| Crystal | Space group | System | Functional | Remark | Result |
|---|---|---|---|---|---|
| Ge3 Si1 Sn2 | P1 | neutral missing silicon atom (VSi) (next to 2 Ge and 2 Sn), pure-element reservoirs, 24-atom supercell | BEEF-vdW | doubtful: it includes the strain energy of another functional's geometry | E_f 0.77 eV |
| Fe2 La1 P2 | I4/mmm | - | DFT-r2SCAN | - | 1D u_rms(La) at 298 K 0.080 Å; 1D u_rms(Fe) at 298 K 0.078 Å; 1D u_rms(P) at 298 K 0.081 Å |
| LaMg2VN4 | Pmn21 | at 600 K | DFT-r2SCAN | - | phonon thermal conductivity (κph) 3.6 W/(m·K); lattice thermal conductivity κl in the absence of isotopic disorder 3.7 W/(m·K); κL at 100 nm grain size 2.8 W/(m·K); lattice component of thermal diffusivity 1.3 mm²/s; ρc_v 2.70 MJ/(m³ K); heat-capacity-weighted anharmonic linewidth (% of frequency) 2.9 |
| Ga3 Pt2 | P-3m1 | (0001) slab | RPBE | - | RPBE Ead(CO) -0.46 eV |
| Bi5 In5 Sn2 | C2/m | (201) slab | r2SCAN+rVV10 | - | E_surf 0.32 J m-2 |
| V3W6Mo2 | C2/m | (100) surface | DFT-r2SCAN | - | E_surf 3.34 J m-2 |
| Hf1 Pd4 Sn1 Zn2 | P4/mmm | - | DFT-r2SCAN | - | mean Hf Bader volume 12.9 Å^3; mean Pd Bader volume 18.4 Å^3; mean Zn Bader volume 12.6 Å^3; mean Sn Bader volume 16.4 Å^3 |
| MnPtPaO6 | C2/c | at 600 K | DFT-r2SCAN | - | cubic anharmonicity of the forces at classical thermal amplitudes as a percentage of the harmonic term 21; percent 4-phonon contribution to τ⁻¹ of heat-carrying phonons 6; percentage of lattice thermal conductivity from wave-like tunnelling 17 |
| Al2 Ba2 F11 K1 | I4/mmm | - | DFT-r2SCAN | - | Ba quadrupolar coupling magnitude 20.2 MHz; highest zero-field quadrupole resonance frequency of the Ba nuclei 10.1 MHz; Al-site Vzz 0.76 ×10²¹ V/m²; quadrupole asymmetry parameter for aluminum 0.00; Al quadrupolar coupling magnitude 2.69 MHz; highest zero-field quadrupole resonance frequency of the Al nuclei 0.808 MHz |
| Fe1 Ru3 Sc4 | I4/mmm | - | DFT-r2SCAN | - | Sc–Ru nearest-neighbor distance 2.73 Å; Sc–Fe nearest-neighbor distance 2.81 Å |
| chalcopyrite ZnSnAs2 | I-42d | at 2 GPa | DFT-PBEsol | - | lowest optical phonon frequency at Γ (imaginary shown as negative) 54.95 cm⁻¹ |
| Br6 Hg1 K2 Pb1 | R3 | - | r2SCAN+rVV10 shifted to the HSE06 gap | - | static refractive index n(0) 2.04; electronic contribution to the dielectric constant 4.18; RI at 589 nm 2.22; birefringence in the long-wavelength limit 0.023; birefringence at 589 nm 0.028; absorption threshold for vertical transitions at α = 1 μm⁻¹ 2.82 eV |
| Ag1 K1 Pu1 S3 | Cmcm | - | r2SCAN+rVV10 | - | absolute local spin moment on Pu including SOC 3.90 Bohr magnetons |
| Al1 Re2 | I4/mmm | - | DFT-r2SCAN | - | lowest optical phonon frequency at Γ (imaginary shown as negative) 210.9 cm⁻¹; phonon-limited in-plane resistivity ρab at 300 K 13.03 uOhm cm; phonon-limited electrical resistivity ρc at 300 K 21.95 uOhm cm; λe-ph 0.371; average distance an electron travels between collisions at 300 K 10.30 nm |
| Fe21 O23 | P1 | - | r2SCAN+U | - | V/N 10.4 Å3/atom |
| BiSe2 | C2/m | P on Se's site, site 4i at 0.39 0 0.93, in the growth that favours it most | r2SCAN+rVV10 with HSE06 band edges | - | defect formation energy at mid-gap 1.48 eV |
| Be1 Hg1 Mg2 Te6 Zn2 | C2 | strained +2.25% in shear between [100] and [010] | DFT-PBEsol | - | lowest optical phonon frequency at Γ (imaginary shown as negative) 33.13 cm⁻¹ |
| Cs2 Cu2 Np1 Te4 | C2/m | - | r2SCAN+rVV10 | - | energy separation to the next valence band of the same spin 0.00 eV |
| Ba1 Br1 F5 Pb2 | P4/nmm | - | DFT-r2SCAN | - | n-type DOS effective mass 0.51 m_e; effective density of states in the conduction band at 300 K 9e+18 cm⁻³; energy of the next conduction band above the lowest one 0.90 eV; hole mass 2.2 m_e; density of states effective mass of holes 4.7 m_e; effective density of states for holes at T = 300 K 2.6e+20 cm⁻³ |
| 4H-SiC | P63mc | As on Si's site next to O on C's site | DFT-r2SCAN | - | association energy for (As_Si–O_C)^+3 from As_Si^+1 + O_C^+2 (positive if bound) -1.54 eV; association energy for (As_Si–O_C)^+2 from As_Si^+1 + O_C^+1 (positive if bound) 0.44 eV; association energy for (As_Si–O_C)^+1 from As_Si^+1 + O_C^0 (positive if bound) 2.13 eV |
| Sc5TiCu4 | P4/mmm | - | DFT-r2SCAN | - | V/N 17.8 Å3/atom |
| B2 Co4 Ta1 W1 | P21/m | - | DFT-r2SCAN | - | largest site-resolved magnetic moment 1.20 Bohr magnetons; magnetisation μ0M 0.00 T; absolute spin polarisation at the Fermi level 0.00 %; energy advantage of parallel spin alignment over the best alternative arrangement -26 meV per magnetic atom |
| amorphous Si23As18Se41Te18 | - | - | r2SCAN+rVV10 | a learned potential made the glass | density d 3.97 g/cc |
| α-quartz silica | P3221 | arsenic–gallium defect pair (AsSi–GaSi) | PBE0 | - | association energy for (As_Si–Ga_Si)^+1 from As_Si^+1 + Ga_Si^0 (positive if bound) 0.48 eV; association energy for (As_Si–Ga_Si)^0 from As_Si^+1 + Ga_Si^-1 (positive if bound) 1.38 eV; association energy for (As_Si–Ga_Si)^-2 from As_Si^-1 + Ga_Si^-1 (positive if bound) -0.84 eV |